First-principles data

* La6GeP2Se3 [C2/m]: r²SCAN+rVV10 shear modulus 42.2 GPa, Young's modulus 106 GPa, Poisson ratio 0.26, density 5.86 g/cm³, hydrostatic bulk modulus 72.9 GPa, universal anisotropy index 1.2